Calculated properties

We ran r2SCAN meta-GGA on Ca4La2Au2Cd (Immm) and found that its unit cell volume is 1134 Å³ and its number of atoms in the cell is 36. When Zn2MnCl6 (C2/c) is calculated with r2SCAN+U+rVV10, the volume of the conventional unit cell (Z = 4) is 830.5 Å³ and the volume per atom is 23.07 Å³. When Mg3PbO4 (I4mm) is calculated with rev-vdW-DF2, the unit cell volume (Z = 2) is 193.2 Å³ and the volume per atom is 12.07 Å³. When BaYAgSSe2 (Cmcm) is calculated with r2SCAN meta-GGA, the unit cell volume is 625.9 Å³ and the number of formula units Z is 4. We ran r2SCAN meta-GGA on Co7PdSi16 (Fm-3m) and found that its unit cell volume (96 atoms) is 1234 Å³ and its volume per atom is 12.85 Å³. When Cu3Zn2O5 (C2/m) is calculated with r2SCAN+rVV10, the conventional cell volume (20 atoms) is 196.4 Å³ and the volume per atom is 9.820 Å³. When HgBeSe2 (C2/c) is calculated with r2SCAN+rVV10, the unit cell volume (16 atoms) is 374.7 Å³. We ran GGA-PBEsol on Nb4NiPt3Si8 (I-42m) and found that its unit-cell volume (32 atoms) is 469.9 Å³. We ran r2SCAN meta-GGA on LuPaO4 (P4/mmm) and found that its unit-cell volume is 75.54 Å³, its number of atoms in the cell is 6 and its volume per atom is 12.59 Å³. We ran GGA-PBEsol on La2Zr2Se7 (Fd-3m) and found that its unit-cell volume is 2430 Å³, its number of formula units Z is 8 and its volume per atom is 27.61 Å³. When Nb2MnCo3 (P6_3/mmc) is calculated with PET-OMat-S (machine-learned potential), the unit cell volume (Z = 2) is 154.3 Å³. We ran r2SCAN meta-GGA on Ag2CuSbS4 (I-42m) and found that its volume of the unit cell (16 atoms) is 358.1 Å³ and its volume per atom is 22.38 Å³. When HfSnS4 (P2/m) is calculated with PBE+D3(BJ), the volume of the unit cell (Z = 1) is 133.9 Å³. We ran GGA-PBE on BaAu3Ga4 (P4/mmm) and found that its cell volume V (8 atoms) is 178.7 Å³. When LuPd2Ge2 (I4/mmm) is calculated with SevenNet-l3i5 (machine-learned potential), the unit cell volume (10 atoms) is 182.8 Å³. When Ta2NbC3 (Immm) is calculated with PET-OMat-S (machine-learned potential), the unit cell volume (Z = 2) is 135.6 Å³ and the volume per atom is 11.30 Å³. When SmHgMo2O8 (P-1) is calculated with r2SCAN+rVV10, the unit-cell volume (24 atoms) is 377.0 Å³. When Ba8RhAu2Sn (P2/m) is calculated with r2SCAN meta-GGA, the unit-cell volume (12 atoms) is 591.0 Å³. We ran r2SCAN meta-GGA on BaAg2CrS4 (I222) and found that its unit cell volume is 375.2 Å³ and its number of atoms in the cell is 16. When W4AlGe (I422) is calculated with SCAN+rVV10, the volume of the conventional unit cell (12 atoms) is 178.8 Å³. When Ru2Al3 (Fmmm) is calculated with PET-OMat-S (machine-learned potential), the cell volume is 276.9 Å³ and the number of formula units Z is 4. We ran DFT-LDA on GeSb2STe3 (R3m) and found that its unit cell volume (hexagonal axes, Z = 3) is 576.9 Å³. When Ba2TiS2Te2 (I4/mmm) is calculated with SevenNet-l3i5 (machine-learned potential), the unit cell volume (Z = 2) is 421.6 Å³. When ScZr4Ru5 (P4/mmm) is calculated with PET-MAD-S 1.6 (machine-learned potential), the unit cell volume is 172.8 Å³, the number of atoms in the cell is 10 and the volume per atom is 17.28 Å³.